Calculated properties

At the r2SCAN level, Fe4MnPt3 in Pmmm, #47 (remark: another spin order may be lower) shows a net magnetic moment of 17.41 μB per formula unit. At the r2SCAN level, Mn3Co20B6 in Fm-3m shows a net moment of 37.58 μB per formula unit. According to HSEsol, GaGd4S9Sb in Aea2, #41 (remark: in its own antiferromagnetic order) has a net moment of 0.00 μB/formula unit. According to r2SCAN, Zr4CO in P2/m has a magnetic moment of 0.75 μB per formula unit. At the PBE level, AlCr4N3 in P63/mmc, #194 (remark: another spin order may be lower) shows a total magnetic moment per formula unit of 6.45 μB. According to r²SCAN+rVV10, BaGe(PO4)2 in P-3 has a net moment of 0.00 μB per formula unit. According to r2SCAN, FeIr2B in P63/mmc has a magnetic moment per formula unit of 3.5 μB. According to r²SCAN+U, Ag2Ba2CuF14Mg in P-1, #2 has a magnetic moment of 0.00 μB per formula unit. According to r²SCAN+rVV10, GeSi7 in R-3m has a total spin moment of 0.00 μB per formula unit. According to r2SCAN, SrYTiN3 in C2/c has a total magnetic moment of 0.00 μB per formula unit. According to r²SCAN+rVV10, La2TmSi2 in P4/mbm (remark: 4f moments left out) has a total magnetic moment of 0.00 μB per formula unit. At the r2SCAN level, NiScSi in Pnma, #62 shows a net magnetic moment of 0.00 μB per formula unit. At the HSE06 level, fluorite thorium dioxide shows a net moment per formula unit of 0.00 μB. At the r²SCAN+rVV10 level, AgCl6Rb2Sb in Fm-3m, #225 shows a total spin moment per formula unit of 0.00 μB. According to r2SCAN, TiVMo in Pnma has a total spin moment of 0.00 μB per formula unit. At the r2SCAN level, Hf2Si (dihafnium silicide) in I4/mcm, #140 shows a net magnetic moment of 0.00 μB/formula unit.